As measured, unstrained ZnGeP2 (I-42d) has a = 5.465 Å. As measured, unstrained ZnGeP2 (chalcopyrite, I-42d) has a density of 4.18 g/cm³ (298 K, X-ray). hybrid DFT (HSE06) predicts that chalcopyrite ZnGeP2 ((110) biaxial strain, ε = -0.5%) has a unit-cell edge length a of 5.464 Å, a cell parameter along the c axis of 10.69 Å, a density of 4.164 g cm⁻³, an average nearest-neighbor distance ⟨dNN⟩ of 2.334 Å, a shortest bond length from Ge to its first coordination sphere of 2.322 Å and a longest center-to-vertex distance in the Ge coordination polyhedron of 2.327 Å.
rMS-RPBEl predicts that ZnPbP2 (I-42d) has a heat of formation of 0.05 eV/atom.
DFT (r2SCAN) gives trigonal Ga5AlP3As3 (P3m1, no. 156) a theoretical Eg of 1.37 eV.
r²SCAN shifted to the HSE06 gap predicts that trigonal TlInGa2F8 (P-3m1, no. 164) has an energy at which direct absorption first reaches 1 per micrometre of 4.34 eV, a theoretical optical absorption onset relative to Eg of 0.03 eV, an energy at which direct absorption first reaches 10 per micrometre of 4.57 eV, an optical absorption coefficient for vertical transitions at a wavelength of 589 nm of 0.00 per μm and an ideal solar cell efficiency for a 0.5 μm thick absorber with direct absorption only of 0.0 %.
r²SCAN+rVV10 gives R3c BiFeO3(11-20) on P-43m Cu3TaS4(110) a shortest nearest-neighbor distance across the interface of 1.94 Å and an interface dipole potential of 0.17 eV.
r²SCAN+SOC predicts that As substituting for Pt in Pt2Al3 (P-3m1) (1 in 18) has an average DOS within approximately ±0.4 eV of the Fermi level of 0.218 states/eV per atom.
MS-PBEl gives tetragonal CaTiIr2 (P4/mmm, no. 123) (remark: doubtful) a mean Fermi speed of 5.873 10⁵ m/s.
r²SCAN+rVV10 with HSE06 band edges gives vanadium at the tin position in tetragonal Mg2SnSiAs4 (I-4, no. 82) a zero-phonon energy for electron capture at a centre of charge 0 of 1.05 eV, a dFC (electron capture, initial charge state 0) of 0.17 eV, a ⟨ħω⟩ (e⁻ capture, initial q = 0) of 31 meV, a S (Huang–Rhys, lower bound) for e⁻ capture at q = 0 of 5.5, a classical barrier for nonradiative electron capture in the 0 charge state of 1.13 eV and an emission maximum assuming radiative electron capture by a center of charge 0 of 0.88 eV.
r²SCAN+D4 gives rhombohedral NaAlS2 (R-3m, no. 166) a lowest zone-centre optic mode frequency (negative when imaginary) of -111.8 1/cm, an ε∞ (isotropic average) of 4.865 and a long-wavelength refractive index n∞ averaged over polarisation directions of 2.206.
HSE06 with spin–orbit coupling gives free carriers (electrons) in ilmenite NaBiO3 (R-3, no. 148) a maximum PF/τ at 300 K of 2.6 ×10¹⁰ W/(m K² s), a maximum PF/τ at 600 K of 7.1 ×10¹⁰ W/(m K² s) and a maximum PF/τ at 900 K of 13 ×10¹⁰ W/(m K² s).
DFT (LDA) predicts that monoclinic NaAgGe2H6 (Pm, no. 6) has a cell volume per atom of 12.7 Å^3/atom.
r²SCAN with spin–orbit coupling gives free carriers (electrons) in orthorhombic Ba4InSbO8 (Cmmm, no. 65) a maximum PF/τ at 300 K of 2.6 ×10¹⁰ W/(m K² s), a maximum PF/τ at 600 K of 7.2 ×10¹⁰ W/(m K² s) and a maximum PF/τ at 900 K of 13 ×10¹⁰ W/(m K² s).